crystal & space group & case & method & result & experimental value \\
\hline
NaMgPd2 & P4/mmm & - & DFT (r2SCAN) & bulk resistivity at room temperature 3.0 uOhm cm & - \\
ordered Ge0.5Si2.5N4 & I-4 & -1.5% [110] uniaxial strain & SevenNet-l3i5 (machine-learned potential) & average volume per atom 10.0 A^3/atom & - \\
CsAgSi2Cl6 & Fm-3m & - & hybrid DFT (HSE06) & computed band gap 0.00 eV & - \\
W3Re & P42/mmc & - & MACE-MPA-0 (machine-learned potential) & C44 74.67 GPa; VRH Poisson's ratio 0.366; speed of sound (longitudinal, polycrystalline) 4.880 km/s; aggregate shear-wave velocity VS 2.240 km/s; Debye temperature derived from elastic moduli 298.2 K & W0.75Re0.25 (alloy, A2 (bcc), Im-3m): Debye temperature 351 K (calorimetric, low-temperature limit) \\
zirconium monoboride (ZrB) & R-3m & - & DFT (PBE) & crystal density 6.09 g/cm3; energy above the lowest-energy combination of other phases 32 meV per atom; cohesive energy Ec 6.95 eV atom⁻¹; electronic density of states at the Fermi level N(EF) 0.33 per eV per atom & ZrB (NaCl type, Fm-3m): density 6.5 g/cm³ \\
Lu3(PO4)F6 & C222 & - & r²SCAN+rVV10 & crystal density 6.85 g/cm3; energy above the lowest-energy combination of other phases 137 meV per atom; cohesive energy Ec 6.26 eV atom⁻¹ & - \\
Li2F & P-3m1 & - & PET-MAD-S 1.6 (machine-learned potential) & average volume per atom 11.7 A^3/atom & - \\
Ba2MnUO6 & Fm-3m & - & r²SCAN+U & average volume per atom 15.3 A^3/atom & - \\
ordered Ba0.25Sr0.75Cl2 & Pm-3m & - & HSE06@PBE & computed band gap 6.63 eV & - \\
TaBO4 & I41/amd & - & r²SCAN, of the electrons alone, at long wavelengths & refractive index 2.186; birefringence δ 0.005 & - \\
Pb2Si & Fm-3m & - & DFT (PBE) & D(E) averaged from about 0.2 eV below to about 0.2 eV above EF 0.385 states/eV per atom; avg. Fermi velocity vF 7.914 10⁵ m/s & - \\
wurtzite zinc oxide & - & +2% strain along the [0001] axis, no transverse cell relaxation & PBEsol+D3 & computed minimum vertical band gap 0.893 eV & unstrained ZnO (wurtzite, P63mc): band gap 3.37 eV (bulk) \\